- zirconium iron antimonide Zr$_5$FeSb$_3$ (P6$_3$/mcm): DFT-r2SCAN cell volume V 375.7 Å³, number of atoms in the cell 18
- SnGeSi$_4$ (Imm2): GFN1-xTB (tight binding) unit cell volume 286.3 Å³, number of formula units Z 2
- sulvanite-type Cu3VTe4 (P-43m): DFT-PBEsol volume of the conventional unit cell 195.5 Å³, number of atoms in the cell 8
- pseudobrookite-type Sc$_2$TiO$_5$: DFT-r2SCAN conventional cell volume (Z = 4) 399.7 Å³